Computed values

formula	symmetry	functional	remark	result
Nd3InSe6	P21212	DFT-r2SCAN	-	unit-cell volume (Z = 4) 1054 Å³
O<sub>6</sub>Si<sub>2</sub>Zr	C2/c	DFT-r2SCAN	-	unit-cell volume 956.9 Å³; number of formula units Z 8; volume per atom 13.29 Å³
Cs2MnSe2	Ibam	r2SCAN+rVV10	-	unit-cell volume 712.0 Å³; number of formula units Z 4; volume per atom 35.60 Å³
CrCu<sub>3</sub>SeTe<sub>3</sub>	R3m	MACE-MPA-0 (machine-learned potential)	-	unit-cell volume (hexagonal axes) 621.2 Å³; number of formula units Z 3
BHfRh<sub>2</sub>Ru	P4/mmm	MACE-MPA-0 (machine-learned potential)	-	unit-cell volume 69.43 Å³; number of formula units Z 1; volume per atom 13.89 Å³
S<sub>3</sub>SeSn<sub>2</sub>	P1	PET-OMat-S+D3(BJ) (machine-learned potential)	-	unit-cell volume 141.3 Å³; number of atoms in the cell 6
La<sub>4</sub>S<sub>3</sub>Sn	I4/mmm	r2SCAN+rVV10	-	unit-cell volume (Z = 2) 447.0 Å³; volume per atom 27.94 Å³
AlMg<sub>2</sub>Zn<sub>3</sub>	Fmmm	DFT-r2SCAN	-	unit-cell volume (Z = 8) 817.4 Å³
Zr2TeO6	P21/c	r2SCAN+D4	-	unit-cell volume (36 atoms) 453.6 Å³
B<sub>5</sub>P<sub>6</sub>Sb	Amm2	GFN1-xTB (tight binding)	-	unit-cell volume 409.3 Å³; number of formula units Z 2
TiNb2Si2C5	P3m1	DFT-r2SCAN	-	unit-cell volume (10 atoms) 124.1 Å³
Br<sub>2</sub>Cl<sub>2</sub>In<sub>3</sub>O<sub>4</sub>Sc	Fmm2	r2SCAN+D3(BJ)	-	unit-cell volume (Z = 4) 968.7 Å³
Cd<sub>4</sub>OS<sub>3</sub>	Pmn2<sub>1</sub>	r2SCAN+rVV10	-	unit-cell volume (Z = 2) 358.7 Å³
CoO<sub>3</sub>Sc	R3c	r2SCAN+rVV10	-	unit-cell volume (hexagonal axes, 30 atoms) 290.4 Å³
Ti2NbVO8	Pmmm	DFT-PBEsol	-	unit-cell volume 127.0 Å³; number of formula units Z 1; volume per atom 10.58 Å³
Na2HgO2	I4/mmm	DFT-PBEsol	-	unit-cell volume (10 atoms) 154.3 Å³
Al<sub>3</sub>CaPd	Pnma	DFT-r2SCAN	-	unit-cell volume (Z = 4) 386.2 Å³
Ni<sub>3</sub>V<sub>4</sub>	P6/mmm	DFT-r2SCAN	-	unit-cell volume 83.36 Å³; number of atoms in the cell 7; volume per atom 11.91 Å³
AlB<sub>2</sub>Fe<sub>2</sub>	Cmmm	PET-OMat-S (machine-learned potential)	-	unit-cell volume 90.50 Å³; number of atoms in the cell 10; volume per atom 9.050 Å³
Hf2TiNi3	Pmmn	DFT-r2SCAN	-	unit-cell volume 181.8 Å³; number of atoms in the cell 12
technetium(IV) oxide	P4<sub>2</sub>/mnm	optB86b-vdW	-	unit-cell volume 63.65 Å³; number of atoms in the cell 6; volume per atom 10.61 Å³
Sb<sub>2</sub>Se<sub>2</sub>Te	R3m	PBE+D3(BJ)	-	unit-cell volume (hexagonal axes) 418.3 Å³; number of atoms in the cell 15
Ag<sub>2</sub>IrNbS<sub>4</sub>	R3m	r2SCAN+rVV10	-	unit-cell volume (hexagonal axes) 461.3 Å³; number of formula units Z 3; volume per atom 19.22 Å³
LaO<sub>3</sub>Tl	P3m1	DFT-r2SCAN	-	unit-cell volume 75.95 Å³; number of formula units Z 1
Sr6CdSn(BO3)6	R-3	DFT-r2SCAN	-	unit-cell volume (hexagonal axes) 1196 Å³; number of atoms in the cell 96; volume per atom 12.46 Å³
MoSe<sub>4</sub>Ta	Cm	optB88-vdW	-	unit-cell volume 265.6 Å³; number of atoms in the cell 12; volume per atom 22.13 Å³
C<sub>10</sub>H<sub>8</sub>I<sub>2</sub>N<sub>2</sub>Pd	C2/c	rVV10	-	unit-cell volume 1172 Å³; number of formula units Z 4
CuRh<sub>3</sub>Zn<sub>2</sub>	Cmmm	PET-OMat-S (machine-learned potential)	-	unit-cell volume (Z = 4) 325.9 Å³
Ir<sub>3</sub>V	I4/mmm	DFT-PBEsol	-	unit-cell volume 109.5 Å³; number of atoms in the cell 8; volume per atom 13.68 Å³
iron palladium	Pm-3m	PET-OMat-S (machine-learned potential)	not the ground state	unit-cell volume (Z = 1) 28.27 Å³; volume per atom 14.14 Å³
Cd<sub>6</sub>Mo	Fm-3m	DFT-r2SCAN	-	unit-cell volume 598.1 Å³; number of formula units Z 4
Al<sub>6</sub>Ca<sub>2</sub>Ga<sub>6</sub>Ni<sub>5</sub>	R-3m	DFT-PBE	-	unit-cell volume (hexagonal axes) 899.5 Å³; number of atoms in the cell 57